{"compound": "In₄AsN₃", "space_group": "P4̄3m", "method": "GFN1-xTB (tight binding)", "volume of the conventional unit cell [Å³]": 155.4, "number of atoms in the cell": 8}
{"compound": "KRh₂As₂", "space_group": "I4/mmm", "method": "r2SCAN meta-GGA", "unit-cell volume (Z = 2) [Å³]": 214.5}